First-principles data

Q: What does DFT-LDA give for NaBH4 (space group Cmcm)?
A: The cell volume per atom is 8.9 Å^3/atom.

Q: What does r2SCAN meta-GGA give for NbRh4Zn3 (space group P4/mmm)?
A: The real part ε_1 of the complex permittivity for 633 nm light is 12 and the imaginary part of the dielectric function at 633 nm is 24.

Task: estimate the r2SCAN meta-GGA result for Ca3NiIn3Si2 (space group P-62m).
Answer: enthalpy of formation -0.48 eV per atom

Q: What does r2SCAN meta-GGA give for PdCu2Zn5 (space group I4/mmm)?
A: The magnetization M is 0.00 μB/atom.

Q: What does DFT-LDA give for 3R-LaCuO2 (uniaxial strain ∥ [11-20]: +3%, transverse dimensions constant)?
A: The E(ε) − E(0) is 8.146 meV/atom and the longitudinal stress in uniaxial tension (+) or compression (−) is 4.930 GPa.

Task: estimate the r2SCAN+U+rVV10 result for Fr4CoO3 (space group P-1).
Answer: magnetization M 0.00 μB/atom

Q: What does r2SCAN+rVV10 give for Bi2In2Se5 (space group P-3m1)?
A: The crystallographic density D_x is 7.09 g cm⁻³, the energy above the lowest-energy combination of other phases is 59 meV/atom, the E_coh per atom is 3.14 eV per atom and the DOS(E_F) is 0.16 per eV per atom.

Q: What does r2SCAN meta-GGA give for the (001) surface plane of alpha'-strontium orthosilicate (top layer Sr, then 2 O)?
A: The E_surf is 0.83 J/m^2.

Task: estimate the r2SCAN meta-GGA result for LuCuAl (space group P-62m).
Answer: shear modulus 48.4 GPa, E 125 GPa, lateral contraction ratio ν 0.29, crystallographic density D_x 8.23 g cm⁻³, hydrostatic bulk modulus 97.5 GPa and universal elastic anisotropy index 1.5

Q: What does r2SCAN meta-GGA give for vanadium diarsenide (VAs2) (space group C2/m)?
A: The shear modulus is 102 GPa, the E is 242 GPa, the lateral contraction ratio ν is 0.19, the crystallographic density D_x is 6.95 g cm⁻³, the hydrostatic bulk modulus is 129 GPa and the universal elastic anisotropy index is 0.27.

Task: estimate the PET-OMAD-S (machine-learned potential) result for Ta6Cd3Ag (space group Amm2).
Answer: isotropic shear modulus μ (Hill approximation) 55.01 GPa, isotropic Young's modulus in the Voigt–Reuss–Hill (VRH) scheme 145.4 GPa, Voigt-Reuss-Hill Poisson ratio ν_VRH 0.322, longitudinal wave velocity of the polycrystalline aggregate 3.869 km/s, speed of sound (shear waves, polycrystal) 1.983 km/s and θ_D^el 251.6 K

Task: estimate the r2SCAN+DMFT at 600 K with a fixed double counting result for GdFeAl4 (space group Pmma).
Answer: minimum of the magnetic-ion character at the VBM and at the CBM (DMFT, 0 if gapless or if the gap is set by a wide band) 0.00 %

Task: estimate the HISS result for TlAlNAs (space group R3m).
Answer: cell volume per atom 18.6 Å^3/atom

Q: What does r2SCAN meta-GGA give for K migration by the interstitial mechanism in MgO (space group Fm-3m) (rock-salt, charge +1) (remark: The lowest form's or the saddle's largest moves, in the smaller cell and then in HSE06, add up to over 0.8 Å, so HSE06's value is less sure)?
A: The E_mig for 3D diffusion is 1.23 eV.

Q: What does revPBE0 give for ordered Cd0.5Zn0.5Se0.5Te0.5 (space group Pmm2)?
A: The computed energy band gap is 2.17 eV.

Task: estimate the DFT (PBEsol) result for InGaAl4P2Sb4 (space group Cm).
Answer: lowest zone-center optical phonon frequency (negative if imaginary) 49.12 cm^-1

Q: What does DFT (PBEsol) give for MgVSi (space group P4/nmm) (pressurized to 4 GPa)?
A: The lowest zone-center optical phonon frequency (negative if imaginary) is 182.0 cm^-1.

Task: estimate the r2SCAN with HSE06 band edges result for the aluminum self-interstitial in lithium hexafluoroaluminate (Li3AlF6) (space group Pna21) (growth conditions giving the lowest defect formation energy) (remark: further charges may be stable).
Answer: formation energy in the +2 charge state with the Fermi level at the valence band maximum -8.91 eV, formation energy in the +1 charge state with the Fermi level at the valence band maximum -1.82 eV and formation energy in the 0 charge state with the Fermi level at the valence band maximum 6.58 eV

Task: estimate the DFT (PBEsol) result for a slab cut parallel to the (100) plane of CaAu2In2 (approximately 9 Å thick, indexed in the ordered unit cell, with Si on the outermost In sites).
Answer: mean NN distance 2.647 Å, thickness excluding van der Waals radii 6.405 Å and nearest-neighbor distance between a substituted site and the rest of the film 2.459 Å

Q: What does r2SCAN shifted to the HSE06 gap give for RaGa2GeS6 (space group P1)?
A: The principal refractive index at 589 nm (30° from b) is 2.38, the refractive index for 589 nm light polarised at an angle of 33° to the a-axis is 2.38 and the refractive index for 589 nm light polarised at an angle of 57° to the a-axis is 2.43.

Task: estimate the MACE-MPA-0 (machine-learned potential) result for MoGa (space group Cmcm).
Answer: enthalpy of formation 0.01 eV per atom

Q: What does r2SCAN+SOC give for YScCo2Ge2 (space group P-3m1)?
A: The magnetization due to electron spin is 0.25 T.

Task: estimate the HSE06 hybrid DFT result for TiRu2Ge (space group Fm-3m) (+5.4% [110]/[001] shear strain) (remark: without LO-TO splitting).
Answer: highest Γ-point phonon frequency 282 cm^-1

Q: What does r2SCAN meta-GGA give for the (001) surface plane of Fe2AlB2 (space group Cmmm) (top layer a half layer of Fe, then AlB2)?
A: The Δz of surface Fe (positive away from the slab center) is -0.13 Å.